First-principles data

Formula  Symmetry  System  observed  Theory  Remark  Result
cubic strontium titanate  Pm-3m, cubic  Fe substituting for Sr  SrTiO3 (phase not stated): defect level above the valence band = 0.6 eV (for Fe, 973 K, acceptor, approximate)  DD-RSH-CAM  further charges may be stable; The perfect crystal gains by a distortion that a defect or a carrier set off in another calculation, so it is probably unstable at 0 K, and these numbers are for the undistorted form  ε(2+/+) − Ev 0.71 eV; Ec − ε(2+/+) 3.55 eV; ε(+/0) − Ev 2.64 eV; Ec − ε(+/0) 1.62 eV; ε(0/-) − Ev 3.67 eV; Ec − ε(0/-) 0.59 eV
Sc3AgAl  Cmcm  -  -  r2SCAN meta-GGA  -  shortest Sc–Al bond length 2.93 angstrom; shortest Sc–Ag bond length 2.94 angstrom